Computed values

We ran r2SCAN on Nb2Se (space group No. 12) and found that its unscreened plasma frequency is 2.44 eV, its root-mean-square Fermi velocity is 2.88 ×10⁵ m/s, its product of electrical resistivity ρ and carrier mean free path λ is 26.2 ×10⁻¹⁶ Ω m², its ωp,min is 2.14 eV, its plasma frequency along the direction where it is highest is 2.74 eV and its product of bulk resistivity and mean free path (ρ0λ) along the optimal axis is 21.9 ×10⁻¹⁶ Ω m².
We ran r2SCAN on La2MgNi2Al3 (space group No. 8) and found that its unscreened plasma frequency is 3.34 eV, its root-mean-square Fermi velocity is 3.30 ×10⁵ m/s, its product of electrical resistivity ρ and carrier mean free path λ is 16.0 ×10⁻¹⁶ Ω m², its ωp,min is 2.59 eV, its plasma frequency along the direction where it is highest is 3.76 eV and its product of bulk resistivity and mean free path (ρ0λ) along the optimal axis is 12.2 ×10⁻¹⁶ Ω m².
When Ti2Zn5Al (space group No. 55) is calculated with r2SCAN, the unscreened plasma frequency is 3.91 eV, the root-mean-square Fermi velocity is 4.21 ×10⁵ m/s, the product of electrical resistivity ρ and carrier mean free path λ is 15.3 ×10⁻¹⁶ Ω m², the ωp,min is 3.70 eV, the plasma frequency along the direction where it is highest is 4.11 eV and the product of bulk resistivity and mean free path (ρ0λ) along the optimal axis is 13.6 ×10⁻¹⁶ Ω m².
When Ba5Pd2Bi (space group No. 140) is calculated with r2SCAN, the unscreened plasma frequency is 1.68 eV, the root-mean-square Fermi velocity is 2.23 ×10⁵ m/s, the product of electrical resistivity ρ and carrier mean free path λ is 42.2 ×10⁻¹⁶ Ω m², the ωp,min is 1.28 eV, the plasma frequency along the direction where it is highest is 1.85 eV and the product of bulk resistivity and mean free path (ρ0λ) along the optimal axis is 35.4 ×10⁻¹⁶ Ω m².
We ran r2SCAN on Nb6WMn (space group No. 139) and found that its unscreened plasma frequency is 5.01 eV, its root-mean-square Fermi velocity is 4.09 ×10⁵ m/s, its product of electrical resistivity ρ and carrier mean free path λ is 8.64 ×10⁻¹⁶ Ω m², its ωp,min is 3.98 eV, its plasma frequency along the direction where it is highest is 5.45 eV and its product of bulk resistivity and mean free path (ρ0λ) along the optimal axis is 7.33 ×10⁻¹⁶ Ω m².
When Y3PdCu3 (space group Imm2) is calculated with r2SCAN, the unscreened plasma frequency is 3.80 eV, the root-mean-square Fermi velocity is 4.05 ×10⁵ m/s, the product of electrical resistivity ρ and carrier mean free path λ is 15.2 ×10⁻¹⁶ Ω m², the ωp,min is 3.53 eV, the plasma frequency along the direction where it is highest is 4.23 eV and the product of bulk resistivity and mean free path (ρ0λ) along the optimal axis is 11.9 ×10⁻¹⁶ Ω m².
We ran r2SCAN on Y3ZrAg2 (space group P4/mmm) and found that its unscreened plasma frequency is 3.09 eV, its root-mean-square Fermi velocity is 3.40 ×10⁵ m/s, its product of electrical resistivity ρ and carrier mean free path λ is 18.8 ×10⁻¹⁶ Ω m², its ωp,min is 2.77 eV, its plasma frequency along the direction where it is highest is 3.23 eV and its product of bulk resistivity and mean free path (ρ0λ) along the optimal axis is 17.6 ×10⁻¹⁶ Ω m².
When Y2MnAlC (space group P4/mmm) is calculated with r2SCAN, the unscreened plasma frequency is 3.08 eV, the root-mean-square Fermi velocity is 4.24 ×10⁵ m/s, the product of electrical resistivity ρ and carrier mean free path λ is 23.5 ×10⁻¹⁶ Ω m², the ωp,min is 2.62 eV, the plasma frequency along the direction where it is highest is 3.29 eV and the product of bulk resistivity and mean free path (ρ0λ) along the optimal axis is 21.5 ×10⁻¹⁶ Ω m².
When YZn2Ge (space group No. 123) is calculated with r2SCAN, the unscreened plasma frequency is 6.20 eV, the root-mean-square Fermi velocity is 10.2 ×10⁵ m/s, the product of electrical resistivity ρ and carrier mean free path λ is 13.4 ×10⁻¹⁶ Ω m², the ωp,min is 5.91 eV, the plasma frequency along the direction where it is highest is 6.34 eV and the product of bulk resistivity and mean free path (ρ0λ) along the optimal axis is 12.8 ×10⁻¹⁶ Ω m².
We ran r2SCAN on Sc2AgAl9 (space group No. 123) and found that its unscreened plasma frequency is 4.79 eV, its root-mean-square Fermi velocity is 6.87 ×10⁵ m/s, its product of electrical resistivity ρ and carrier mean free path λ is 16.3 ×10⁻¹⁶ Ω m², its ωp,min is 3.90 eV, its plasma frequency along the direction where it is highest is 5.18 eV and its product of bulk resistivity and mean free path (ρ0λ) along the optimal axis is 14.5 ×10⁻¹⁶ Ω m².
When Sc3Au2Hg3 (space group No. 189) is calculated with r2SCAN, the unscreened plasma frequency is 4.78 eV, the root-mean-square Fermi velocity is 5.08 ×10⁵ m/s, the product of electrical resistivity ρ and carrier mean free path λ is 11.7 ×10⁻¹⁶ Ω m², the ωp,min is 3.89 eV, the plasma frequency along the direction where it is highest is 6.18 eV and the product of bulk resistivity and mean free path (ρ0λ) along the optimal axis is 6.99 ×10⁻¹⁶ Ω m².
When MgIr6P4 (space group P-6m2) is calculated with r2SCAN, the unscreened plasma frequency is 2.79 eV, the root-mean-square Fermi velocity is 3.04 ×10⁵ m/s, the product of electrical resistivity ρ and carrier mean free path λ is 20.8 ×10⁻¹⁶ Ω m², the ωp,min is 2.57 eV, the plasma frequency along the direction where it is highest is 3.18 eV and the product of bulk resistivity and mean free path (ρ0λ) along the optimal axis is 16.8 ×10⁻¹⁶ Ω m².
We ran r2SCAN on NbPdZn2 (space group No. 123) and found that its unscreened plasma frequency is 5.25 eV, its root-mean-square Fermi velocity is 6.35 ×10⁵ m/s, its product of electrical resistivity ρ and carrier mean free path λ is 12.0 ×10⁻¹⁶ Ω m², its ωp,min is 4.86 eV, its plasma frequency along the direction where it is highest is 5.43 eV and its product of bulk resistivity and mean free path (ρ0λ) along the optimal axis is 11.1 ×10⁻¹⁶ Ω m².
We ran r2SCAN on plutonium arsenide (PuAs) (space group No. 221) and found that its unscreened plasma frequency is 1.79 eV, its root-mean-square Fermi velocity is 2.09 ×10⁵ m/s and its product of electrical resistivity ρ and carrier mean free path λ is 39.6 ×10⁻¹⁶ Ω m².
When Y2IrCu2 (space group No. 15) is calculated with r2SCAN, the unscreened plasma frequency is 2.72 eV, the root-mean-square Fermi velocity is 3.36 ×10⁵ m/s, the product of electrical resistivity ρ and carrier mean free path λ is 24.5 ×10⁻¹⁶ Ω m², the ωp,min is 2.15 eV, the plasma frequency along the direction where it is highest is 3.23 eV and the product of bulk resistivity and mean free path (ρ0λ) along the optimal axis is 18.0 ×10⁻¹⁶ Ω m².
When Ca5La (space group No. 189) is calculated with r2SCAN, the unscreened plasma frequency is 1.44 eV, the root-mean-square Fermi velocity is 2.20 ×10⁵ m/s, the product of electrical resistivity ρ and carrier mean free path λ is 57.2 ×10⁻¹⁶ Ω m², the ωp,min is 1.19 eV, the plasma frequency along the direction where it is highest is 1.84 eV and the product of bulk resistivity and mean free path (ρ0λ) along the optimal axis is 37.9 ×10⁻¹⁶ Ω m².
We ran r2SCAN on SrPdP (space group No. 187) and found that its unscreened plasma frequency is 4.96 eV, its root-mean-square Fermi velocity is 7.20 ×10⁵ m/s, its product of electrical resistivity ρ and carrier mean free path λ is 15.7 ×10⁻¹⁶ Ω m², its ωp,min is 1.55 eV, its plasma frequency along the direction where it is highest is 5.97 eV and its product of bulk resistivity and mean free path (ρ0λ) along the optimal axis is 11.2 ×10⁻¹⁶ Ω m².
We ran r²SCAN+rVV10 on ZrPoS (space group No. 156) and found that its unscreened plasma frequency is 1.70 eV, its root-mean-square Fermi velocity is 3.30 ×10⁵ m/s, its product of electrical resistivity ρ and carrier mean free path λ is 72.5 ×10⁻¹⁶ Ω m², its ωp,min is 0.42 eV, its plasma frequency along the direction where it is highest is 2.06 eV and its product of bulk resistivity and mean free path (ρ0λ) along the optimal axis is 51.0 ×10⁻¹⁶ Ω m².
We ran r²SCAN+rVV10 on La6NiRu2Cl3 (space group No. 12) and found that its unscreened plasma frequency is 2.61 eV, its root-mean-square Fermi velocity is 4.55 ×10⁵ m/s, its product of electrical resistivity ρ and carrier mean free path λ is 34.2 ×10⁻¹⁶ Ω m², its ωp,min is 0.72 eV, its plasma frequency along the direction where it is highest is 3.16 eV and its product of bulk resistivity and mean free path (ρ0λ) along the optimal axis is 23.4 ×10⁻¹⁶ Ω m².
We ran r2SCAN on Zr3Al (space group No. 223) and found that its unscreened plasma frequency is 3.49 eV, its root-mean-square Fermi velocity is 3.37 ×10⁵ m/s, its product of electrical resistivity ρ and carrier mean free path λ is 15.3 ×10⁻¹⁶ Ω m² and its transport spin polarization is 14 %.
We ran r2SCAN on MgTi5Rh6 (space group Immm) and found that its unscreened plasma frequency is 3.49 eV, its root-mean-square Fermi velocity is 2.63 ×10⁵ m/s, its product of electrical resistivity ρ and carrier mean free path λ is 11.6 ×10⁻¹⁶ Ω m², its ωp,min is 2.83 eV, its plasma frequency along the direction where it is highest is 3.94 eV and its product of bulk resistivity and mean free path (ρ0λ) along the optimal axis is 9.62 ×10⁻¹⁶ Ω m².
When Fe3Co (space group No. 65) is calculated with r2SCAN, the unscreened plasma frequency is 6.53 eV, the root-mean-square Fermi velocity is 6.71 ×10⁵ m/s, the product of electrical resistivity ρ and carrier mean free path λ is 9.72 ×10⁻¹⁶ Ω m², the ωp,min is 6.48 eV, the plasma frequency along the direction where it is highest is 6.61 eV and the product of bulk resistivity and mean free path (ρ0λ) along the optimal axis is 8.89 ×10⁻¹⁶ Ω m².
When Y4C2SbS (space group No. 187) is calculated with r2SCAN, the unscreened plasma frequency is 3.13 eV, the root-mean-square Fermi velocity is 7.08 ×10⁵ m/s, the product of electrical resistivity ρ and carrier mean free path λ is 41.4 ×10⁻¹⁶ Ω m², the ωp,min is 0.64 eV, the plasma frequency along the direction where it is highest is 3.81 eV and the product of bulk resistivity and mean free path (ρ0λ) along the optimal axis is 28.7 ×10⁻¹⁶ Ω m².
When La2Ce3YN6 (space group No. 12) is calculated with r2SCAN, the unscreened plasma frequency is 2.03 eV, the root-mean-square Fermi velocity is 2.11 ×10⁵ m/s, the product of electrical resistivity ρ and carrier mean free path λ is 29.9 ×10⁻¹⁶ Ω m², the ωp,min is 1.71 eV, the plasma frequency along the direction where it is highest is 2.20 eV and the product of bulk resistivity and mean free path (ρ0λ) along the optimal axis is 25.4 ×10⁻¹⁶ Ω m².